Li₄Ca₃Si₂N₆ in C2/m, for T = 300 K by r2SCAN meta-GGA => phonon thermal conductivity in the a direction inside one 100 nm grain 3.8 W/(m K), grain-interior phonon thermal conductivity parallel to b at 100 nm grain size 3.0 W/(m K), intragrain lattice thermal conductivity along c for a grain size of 100 nm 3.6 W/(m K)
MgZrNi2Sb2 in I-42d by r2SCAN meta-GGA => bulk modulus B 112 GPa
Rb₂NaAl₆F₂₁ in C2, Nd-for-Na substitution by r2SCAN with HSE06 band edges (remark: further charges may be stable; By its imaginary polar vibration the perfect crystal would distort at 0 K, and these numbers are for the undistorted form; 4f levels left out) => (+1/+2) charge transition level above the VBM 7.79 eV, (+1/+2) charge transition level below the CBM 1.77 eV
Fr₂PaF₆ in P3̄m1 by r2SCAN meta-GGA => site-projected magnetic moment of Pa 0.78 μB
C₁₆H₁₆Cl₂N₂O₃ in P1̄ by HSE06 hybrid DFT => computed VBM–CBM gap 3.57 eV
C6F4Br2 in P21/c by r2SCAN+D3(BJ) => V/N 16.0 Å³/atom
Mn₂AlCr₃Se₈ in R3̄m by r2SCAN meta-GGA => r.m.s. amplitude of thermal vibration of Mn along the c-axis at T = 298 K 0.096 Å, rms thermal displacement of Mn atoms normal to the c axis at 298 K 0.097 Å, r.m.s. amplitude of thermal vibration of Al along the c-axis at T = 298 K 0.088 Å, rms thermal displacement of Al atoms normal to the c axis at 298 K 0.100 Å, r.m.s. amplitude of thermal vibration of Cr along the c-axis at T = 298 K 0.083 Å, rms thermal displacement of Cr atoms normal to the c axis at 298 K 0.084 Å
RhIr₂ in Immm by r2SCAN meta-GGA => V/N 14.0 Å³/atom
Sr2BN2F in Pnma, neutral Sr vacancy, site 4c at 0.18 0.25 0.52, Sr-rich by r2SCAN meta-GGA => energy of formation with atoms fixed at their unrelaxed positions 8.04 eV
Ba2YMoO6 in P-1, (001) surface, ending in YMoO4 over O and, on the other side, ending in O over 2 Ba by r2SCAN+U => mean surface excess energy per unit area 1.01 J/m^2, average isotropic surface stress (positive = tensile) 0.6 N/m
As3BN4 in P-43m by DFT (PBEsol) => wavenumber of the lowest-lying optical phonon at the Brillouin zone centre (negative if imaginary) -207.4 1/cm
Fe3CoNi4 in C2/m by EAM (force field) => bulk modulus B 150 GPa